{"formula": "CoSiN₂", "sg": "P6₃/mmc", "xc": "PBEsol+DMFT", "Sommerfeld parameter γ [mJ/(mol K²)]": 6.456}
{"formula": "KGaH₄", "sg": "Pnma", "xc": "r²SCAN", "entropy of lattice vibrations at 50 K [J/(mol K)]": 20.4, "entropy of lattice vibrations at 100 K [J/(mol K)]": 48.6, "entropy of lattice vibrations at 200 K [J/(mol K)]": 89.4, "entropy of lattice vibrations at 298 K [J/(mol K)]": 120.0, "entropy of lattice vibrations at 600 K [J/(mol K)]": 189.0, "entropy of lattice vibrations at 1000 K [J/(mol K)]": 251.4}
{"formula": "La₂In₂Si", "sg": "Cmcm", "xc": "r²SCAN", "formation energy relative to the convex hull [meV per atom]": 50, "cohesive energy [eV/atom]": 4.15, "density of states at the Fermi energy [per eV per atom]": 0.42, "bare Sommerfeld coefficient [mJ/(mol K²)]": 5.00, "ρ [g cm⁻³]": 6.27}
{"formula": "quadruple perovskite TmCu3Mn4O12", "sg": "Im-3", "xc": "r2SCAN+U", "formation energy relative to the convex hull [meV per atom]": 17, "density of states at the Fermi energy [per eV per atom]": 0.17, "bare Sommerfeld coefficient [mJ/(mol K²)]": 8.0, "ρ [g cm⁻³]": 6.76, "M_tot (excl. 4f) [μB per formula unit]": 10.00}
{"formula": "Sc₂AsSe", "sg": "Pmmn", "xc": "PBEsol", "lowest ω_opt(Γ) (< 0 if imaginary) [cm⁻¹]": 86.97, "coefficient of linear expansion at room temperature averaged over the three principal axes [ppm/K]": 11.39, "Grüneisen coefficient at a temperature of 300 K": 1.553, "heat capacity Cp at room temperature [J/(mol K)]": 95.92, "entropy at 298.15 K [J/(mol K)]": 125.04}
{"formula": "Rb₂CaNp₃O₁₂", "sg": "C2/m", "xc": "r²SCAN", "formation energy relative to the convex hull [meV per atom]": 73, "cohesive energy [eV/atom]": 5.59, "density of states at the Fermi energy [per eV per atom]": 0.59, "bare Sommerfeld coefficient [mJ/(mol K²)]": 25.0, "ρ [g cm⁻³]": 5.52, "spin-orbit-corrected formation energy per atom [eV/atom]": -2.828}
{"formula": "La₄Ni₃O₁₀", "sg": "Cmce", "xc": "r²SCAN", "formation energy relative to the convex hull [meV per atom]": 0.0, "cohesive energy [eV/atom]": 6.11, "density of states at the Fermi energy [per eV per atom]": 0.11, "bare Sommerfeld coefficient [mJ/(mol K²)]": 4.6, "ρ [g cm⁻³]": 7.15, "measured": "La4Ni3O10 (Fmmm): density 7.16 g/cm³ (powder, 298 K, from literature cell parameters, X-ray density)"}
{"formula": "Y₃Au₂", "sg": "P4/mbm", "xc": "r²SCAN", "formation energy relative to the convex hull [meV per atom]": 48, "cohesive energy [eV/atom]": 4.60, "density of states at the Fermi energy [per eV per atom]": 1.25, "bare Sommerfeld coefficient [mJ/(mol K²)]": 14.75, "ρ [g cm⁻³]": 8.68, "spin-orbit-corrected formation energy per atom [eV/atom]": -0.801}